Computed values

* SnScLi (space group F-43m), temperature: 300, mass of: Sn, mass: 72.6: Boltzmann equation in PET-MAD, on a structure that the potential relaxed and DFT didn't, with Sn's mass set to 72.6 mean lattice thermal conductivity at 300 K by the Boltzmann equation in a learned potential, with one element's mass changed 19.13 W/(m K), lattice thermal conductivity in its best direction at 300 K by the Boltzmann equation in a learned potential, with one element's mass changed 19.13 W/(m K), lattice thermal conductivity in its worst direction at 300 K by the Boltzmann equation in a learned potential, with one element's mass changed 19.13 W/(m K), ratio of the best direction's lattice thermal conductivity to the worst's at 300 K by the Boltzmann equation in a learned potential, with one element's mass changed 1.00, mean lattice thermal conductivity with one isotope of each element at 300 K by the Boltzmann equation in a learned potential, with one element's mass changed 19.59 W/(m K), mean width of the phonons, as a share of their frequency, at 300 K by the Boltzmann equation in a learned potential, with one element's mass changed 0.90 %